Simulation summary

According to r2SCAN, Rb7Ti8O20 [P21/m] (remark: the magnetic order is undecided) has a total magnetic moment of 1.00 μB per formula unit.
According to HSE06, anatase HfO2 [I41/amd] has a net moment of 0.00 μB/formula unit.
According to r²SCAN+rVV10, ZnP5S3 [P-1] has a magnetic moment of 0.00 μB per formula unit.
At the r²SCAN+rVV10 level, AgBi2Te4 [Cm] shows a net moment per formula unit of 0.00 μB.
At the HSE06+D3 level, selenium tetrafluoride [P2_12_12_1] shows a magnetic moment of 0.00 μB/formula unit.
At the rev-vdW-DF2 level, VSn3Se8 [P-3m1] (remark: another spin order may be lower) shows a magnetic moment per formula unit of 1.19 μB.
At the PBEsol level, K2Mo6Se3S3 [P-3] shows a magnetic moment per formula unit of 0.00 μB.
At the r²SCAN+D4 level, SbBr2 [C2/m] shows a magnetic moment of 0.00 μB per formula unit.
At the LDA level, CaNiO2 [P4/mmm] (remark: doubtful) shows a magnetic moment of 0.40 μB/formula unit.
At the r2SCAN level, Sc2In2N3 [P-3m1] shows a net moment of 0.00 μB/formula unit.
At the r2SCAN level, HgTeS3 [P21/c] shows a net moment per formula unit of 0.00 μB.
According to HSE06, K2NaInAs2 [Ibam] has a total magnetic moment of 0.00 μB/formula unit.
According to r2SCAN, Co2CrIn [Fm-3m] has a total magnetic moment of 0.00 μB per formula unit.
According to MS-B86bl, Fe4IrAl5 [P4/mmm] (remark: another spin order may be lower) has a net moment of 2.52 μB/formula unit.
According to mBEEF, ZrMnPt2 [I4/mmm] (remark: other calculations of this phase find no net moment) has a magnetic moment of 4.29 μB per formula unit.
At the r²SCAN+U level, Ba3Ru2O7 [I4/mmm] (remark: the magnetic order is undecided) shows a magnetic moment per formula unit of 4.01 μB.
At the r2SCAN level, MnAuCoNi5 [Pmmm] (remark: another spin order may be lower) shows a net magnetic moment of 8.61 μB per formula unit.
At the r2SCAN level, AgHfBS4 [Cmcm] shows a magnetic moment of 0.00 μB per formula unit.
At the r²SCAN+D4 level, platinum(IV) oxide [P6_3mc] shows a total spin moment per formula unit of 0.00 μB.
At the r²SCAN+U level, NiScTeO6 [P4_2nm] shows a net moment of 0.00 μB/formula unit.
According to PBEsol, HfZr3Co4Pd4In4 [P-43m] (remark: another spin order may be lower) has a net moment of 3.09 μB/formula unit.
At the r²SCAN+rVV10 level, Rb2PtAl2S5 [Imm2] shows a net magnetisation per formula unit of 0.00 μ_B.
According to r2SCAN, BaMo(AsO4)2 [C2/m] has a net magnetisation per formula unit of 0.00 μ_B.
According to r²SCAN+U, Li3FeAl2O6 [C2/m] has a net moment per formula unit of 0.00 μB.
At the WC level, Cs6Cr2O5 [Cm] (remark: another spin order may be lower) shows a magnetic moment of 4.20 μB/formula unit.
According to r²SCAN+rVV10, Rb2AuCd [Cmcm] has a magnetic moment of 0.00 μB/formula unit.
According to HSE06, HgMnSeTe [P-4m2] (remark: not the ground state) has a net magnetic moment of 5.00 μB/formula unit.
At the LDA level, ZrTa2Fe [P4/mmm] shows a net magnetic moment of 0.44 μB/formula unit.
At the r²SCAN+U+rVV10 level, TaVBr6 [P-31m] shows a total magnetic moment of 0.00 μB/formula unit.
According to r²SCAN+rVV10, FeNbAs2Cl2 [P-6m2] (remark: another spin order may be lower) has a magnetic moment per formula unit of 2.13 μB.
According to PBEsol, MnFeB2 [Pmn21] has a magnetic moment of 3.06 μB/formula unit.
According to r²SCAN+rVV10, NiSO3·5H2O [P1] (remark: the magnetic order is undecided) has a net magnetisation per formula unit of 2.0 μ_B.